DFT results

Within harmonic phonons (r2SCAN+U, with PBEsol+U's Born charges), BaMn2O4 in P21/c is found to have an ω<sub>upper</sub>/ω<sub>lower</sub> of the lowest-lying phonon gap (r2SCAN+U, 1 if none) of 1, a phonon zero-point energy E<sub>ZP</sub> from r2SCAN with a Hubbard U correction of 61.1 meV per atom, a S<sub>vib</sub> (298 K, r2SCAN+U) of 151.2 J/(mol K) and a harmonic isochoric heat capacity at 298 K from r2SCAN with a Hubbard U correction of 137.9 J/(mol K).
FeBa<sub>3</sub>SbO<sub>7</sub> in Cmcm was studied in harmonic phonons (r2SCAN+U, with PBEsol+U's Born charges), where its ω<sub>upper</sub>/ω<sub>lower</sub> of the lowest-lying phonon gap (r2SCAN+U, 1 if none) equals 1.04, its phonon zero-point energy E<sub>ZP</sub> from r2SCAN with a Hubbard U correction equals 52.8 meV per atom, its S<sub>vib</sub> (298 K, r2SCAN+U) equals 290 J/(mol K) and its harmonic isochoric heat capacity at 298 K from r2SCAN with a Hubbard U correction equals 250 J/(mol K).
manganese(IV) oxide (MnO<sub>2</sub>) in Pa-3 was studied in harmonic phonons (r2SCAN+U, with PBEsol+U's Born charges), where its ω<sub>upper</sub>/ω<sub>lower</sub> of the lowest-lying phonon gap (r2SCAN+U, 1 if none) equals 1.11, its phonon zero-point energy E<sub>ZP</sub> from r2SCAN with a Hubbard U correction equals 81.0 meV per atom, its S<sub>vib</sub> (298 K, r2SCAN+U) equals 39.0 J/(mol K) and its harmonic isochoric heat capacity at 298 K from r2SCAN with a Hubbard U correction equals 51.9 J/(mol K). In the lab, MnO2 (pyrolusite, P42/mnm) shows a heat capacity of 54.14 J/(mol K) (298 K). In the lab, MnO2 (pyrolusite, β, P42/mnm) shows a standard entropy of 53.05 J/(mol K).